Calculated properties

Within PBEsol, harmonic, Cl3CuLa3 (space group Pm-3m, cubic) is found to have an ω_upper/ω_lower for the first phonon band gap (PBEsol, 1 if none) of 1.44, a phonon zero-point energy (ZPE) with the PBEsol functional of 22.4 meV/atom, a vibrational contribution to the entropy at T = 298 K from DFT-PBEsol of 297.5 J/(mol K) and a harmonic C_v(298 K) from PBEsol of 168.7 J/(mol K). B4RhY (space group Cmmm, orthorhombic) was studied in PBEsol, harmonic, where its ω_upper/ω_lower for the first phonon band gap (PBEsol, 1 if none) equals 1.2, its phonon zero-point energy (ZPE) with the PBEsol functional equals 84.5 meV/atom and its vibrational contribution to the entropy at T = 298 K from DFT-PBEsol equals 86.4 J/(mol K). PtRa2 (space group Fm-3m, cubic) was studied in PBEsol, harmonic, where its ω_upper/ω_lower for the first phonon band gap (PBEsol, 1 if none) equals 1, its phonon zero-point energy (ZPE) with the PBEsol functional equals 10.6 meV/atom and its vibrational contribution to the entropy at T = 298 K from DFT-PBEsol equals 178.2 J/(mol K). BCa2N5 (space group R-3m, rhombohedral) was studied in PBEsol, harmonic, where its ω_upper/ω_lower for the first phonon band gap (PBEsol, 1 if none) equals 1.31, its phonon zero-point energy (ZPE) with the PBEsol functional equals 93.5 meV/atom, its vibrational contribution to the entropy at T = 298 K from DFT-PBEsol equals 166.4 J/(mol K) and its harmonic C_v(298 K) from PBEsol equals 138.4 J/(mol K). CaFNZn (space group R-3m, rhombohedral) (element: Zn) was studied in PBEsol, harmonic, where its ω_upper/ω_lower for the first phonon band gap (PBEsol, 1 if none) equals 1, its phonon zero-point energy (ZPE) with the PBEsol functional equals 50.3 meV/atom, its vibrational contribution to the entropy at T = 298 K from DFT-PBEsol equals 93.2 J/(mol K), its harmonic C_v(298 K) from PBEsol equals 85.2 J/(mol K), its PBEsol zinc phonon band center equals 168 cm⁻¹ and its PBEsol rms displacement of Zn along one axis at 298 K equals 0.084 Å. Within PBEsol, harmonic, Au2La (space group I4/mmm, tetragonal) is found to have an ω_upper/ω_lower for the first phonon band gap (PBEsol, 1 if none) of 1, a phonon zero-point energy (ZPE) with the PBEsol functional of 14.2 meV/atom and a vibrational contribution to the entropy at T = 298 K from DFT-PBEsol of 159.0 J/(mol K). Within PBEsol, harmonic, NbZn2 (space group Fd-3m, cubic) (element: Zn) is found to have an ω_upper/ω_lower for the first phonon band gap (PBEsol, 1 if none) of 1, a phonon zero-point energy (ZPE) with the PBEsol functional of 32.8 meV/atom, a vibrational contribution to the entropy at T = 298 K from DFT-PBEsol of 93.0 J/(mol K), a PBEsol zinc phonon band center of 181 cm⁻¹, a mean force constant of Zn (PBEsol) of 141 N/m and a PBEsol rms displacement of Zn along one axis at 0 K of 0.0403 Å. SrZnPF (space group P4/nmm) (element: Zn) was studied in PBEsol, harmonic, where its ω_upper/ω_lower for the first phonon band gap (PBEsol, 1 if none) equals 1.09, its phonon zero-point energy (ZPE) with the PBEsol functional equals 35.5 meV/atom, its vibrational contribution to the entropy at T = 298 K from DFT-PBEsol equals 123.2 J/(mol K), its harmonic C_v(298 K) from PBEsol equals 92.0 J/(mol K), its PBEsol zinc phonon band center equals 137 cm⁻¹ and its PBEsol rms displacement of Zn along one axis at 298 K equals 0.099 Å. Au4Pd (space group I4/m, tetragonal) (element: Au) was studied in PBEsol, harmonic, where its ω_upper/ω_lower for the first phonon band gap (PBEsol, 1 if none) equals 1, its phonon zero-point energy (ZPE) with the PBEsol functional equals 19.6 meV/atom, its vibrational contribution to the entropy at T = 298 K from DFT-PBEsol equals 220.0 J/(mol K), its PBEsol gold phonon band center equals 99 cm⁻¹, its mean force constant of Au (PBEsol) equals 129 N/m and its PBEsol rms displacement of Au along one axis at 0 K equals 0.032 Å. Within PBEsol, harmonic, La7Lu (space group Fm-3m, cubic) is found to have an ω_upper/ω_lower for the first phonon band gap (PBEsol, 1 if none) of 1, a phonon zero-point energy (ZPE) with the PBEsol functional of 11.5 meV/atom and a vibrational contribution to the entropy at T = 298 K from DFT-PBEsol of 448.0 J/(mol K). Within PBEsol, harmonic, Mg2N3V (space group Cc, monoclinic) is found to have an ω_upper/ω_lower for the first phonon band gap (PBEsol, 1 if none) of 1.01, a phonon zero-point energy (ZPE) with the PBEsol functional of 79.4 meV/atom, a vibrational contribution to the entropy at T = 298 K from DFT-PBEsol of 86.4 J/(mol K) and a harmonic C_v(298 K) from PBEsol of 105.0 J/(mol K). Within PBEsol, harmonic, YGeB (space group I41md) (element: Ge) is found to have an ω_upper/ω_lower for the first phonon band gap (PBEsol, 1 if none) of 1.3, a phonon zero-point energy (ZPE) with the PBEsol functional of 50.9 meV/atom, a vibrational contribution to the entropy at T = 298 K from DFT-PBEsol of 70.2 J/(mol K), a PBEsol germanium phonon band center of 204 cm⁻¹, a mean force constant of Ge (PBEsol) of 206 N/m and a PBEsol rms displacement of Ge along one axis at 0 K of 0.0361 Å. C4CuK3 (space group Ibam, orthorhombic) was studied in PBEsol, harmonic, where its ω_upper/ω_lower for the first phonon band gap (PBEsol, 1 if none) equals 1.11, its phonon zero-point energy (ZPE) with the PBEsol functional equals 62.2 meV/atom and its vibrational contribution to the entropy at T = 298 K from DFT-PBEsol equals 251.2 J/(mol K). Within PBEsol, harmonic, Li2NaS (space group P-3m1, trigonal) (element: Na, at: M) is found to have an ω_upper/ω_lower for the first phonon band gap (PBEsol, 1 if none) of 1, a phonon zero-point energy (ZPE) with the PBEsol functional of 43.7 meV/atom, a vibrational contribution to the entropy at T = 298 K from DFT-PBEsol of 114.8 J/(mol K), a lowest phonon frequency at the M point (PBEsol, negative values denote imaginary modes) of 55 cm⁻¹, a PBEsol sodium phonon band center of 82 cm⁻¹ and a mean force constant of Na (PBEsol) of 10 N/m. CuLuSn (space group P63mc, hexagonal) was studied in PBEsol, harmonic, where its ω_upper/ω_lower for the first phonon band gap (PBEsol, 1 if none) equals 1.05, its phonon zero-point energy (ZPE) with the PBEsol functional equals 23.7 meV/atom and its vibrational contribution to the entropy at T = 298 K from DFT-PBEsol equals 117.6 J/(mol K). Within PBEsol, harmonic, F4LuRb (space group R-3m, rhombohedral) is found to have an ω_upper/ω_lower for the first phonon band gap (PBEsol, 1 if none) of 1, a phonon zero-point energy (ZPE) with the PBEsol functional of 39.2 meV/atom and a vibrational contribution to the entropy at T = 298 K from DFT-PBEsol of 187.8 J/(mol K). BeH2Rh2 (space group I4/mmm, tetragonal) (element: H) was studied in PBEsol, harmonic, where its ω_upper/ω_lower for the first phonon band gap (PBEsol, 1 if none) equals 1.47, its phonon zero-point energy (ZPE) with the PBEsol functional equals 73.0 meV/atom, its vibrational contribution to the entropy at T = 298 K from DFT-PBEsol equals 94.5 J/(mol K), its PBEsol hydrogen phonon band center equals 623 cm⁻¹, its mean force constant of H (PBEsol) equals 25 N/m and its PBEsol rms displacement of H along one axis at 0 K equals 0.1713 Å. Ca3F3N (space group Pm-3m, cubic) was studied in PBEsol, harmonic, where its ω_upper/ω_lower for the first phonon band gap (PBEsol, 1 if none) equals 1, its phonon zero-point energy (ZPE) with the PBEsol functional equals 46.0 meV/atom, its vibrational contribution to the entropy at T = 298 K from DFT-PBEsol equals 171.5 J/(mol K) and its harmonic C_v(298 K) from PBEsol equals 153.3 J/(mol K). Br5CsK2Rb2 (space group Immm, orthorhombic) was studied in PBEsol, harmonic, where its ω_upper/ω_lower for the first phonon band gap (PBEsol, 1 if none) equals 1, its phonon zero-point energy (ZPE) with the PBEsol functional equals 13.5 meV/atom, its vibrational contribution to the entropy at T = 298 K from DFT-PBEsol equals 533 J/(mol K) and its harmonic C_v(298 K) from PBEsol equals 247 J/(mol K). Within PBEsol, harmonic, RbOH·H2O (space group Cmc21) is found to have an ω_upper/ω_lower for the first phonon band gap (PBEsol, 1 if none) of 1.33, a phonon zero-point energy (ZPE) with the PBEsol functional of 169.6 meV/atom, a vibrational contribution to the entropy at T = 298 K from DFT-PBEsol of 117.6 J/(mol K) and a harmonic C_v(298 K) from PBEsol of 80.4 J/(mol K). Hf6ZnSb2 (space group P-62m) (element: Sb) was studied in PBEsol, harmonic, where its ω_upper/ω_lower for the first phonon band gap (PBEsol, 1 if none) equals 1.1, its phonon zero-point energy (ZPE) with the PBEsol functional equals 24.7 meV/atom, its vibrational contribution to the entropy at T = 298 K from DFT-PBEsol equals 345.6 J/(mol K), its PBEsol antimony phonon band center equals 150 cm⁻¹, its mean force constant of Sb (PBEsol) equals 175 N/m and its PBEsol rms displacement of Sb along one axis at 0 K equals 0.0324 Å. behierite (BO4Ta) was studied in PBEsol, harmonic, where its ω_upper/ω_lower for the first phonon band gap (PBEsol, 1 if none) equals 1.04, its phonon zero-point energy (ZPE) with the PBEsol functional equals 99.6 meV/atom, its vibrational contribution to the entropy at T = 298 K from DFT-PBEsol equals 72.6 J/(mol K) and its harmonic C_v(298 K) from PBEsol equals 90.0 J/(mol K). Within PBEsol, harmonic, Cs3NaTe2 (space group Cmcm) (element: Cs) is found to have an ω_upper/ω_lower for the first phonon band gap (PBEsol, 1 if none) of 1.6, a phonon zero-point energy (ZPE) with the PBEsol functional of 12.8 meV/atom, a vibrational contribution to the entropy at T = 298 K from DFT-PBEsol of 341.4 J/(mol K), a PBEsol cesium phonon band center of 48 cm⁻¹, a mean force constant of Cs (PBEsol) of 20 N/m and a PBEsol rms displacement of Cs along one axis at 0 K of 0.0556 Å. Within PBEsol, harmonic, CaCo2Si2 (space group I4/mmm) is found to have an ω_upper/ω_lower for the first phonon band gap (PBEsol, 1 if none) of 1.38, a phonon zero-point energy (ZPE) with the PBEsol functional of 49.5 meV/atom, a vibrational contribution to the entropy at T = 298 K from DFT-PBEsol of 112.5 J/(mol K) and a harmonic C_v(298 K) from PBEsol of 107.5 J/(mol K).